{"compound": "Heusler Rh2CuSn", "method": "r²SCAN", "bulk resistivity at room temperature [uOhm cm]": 5}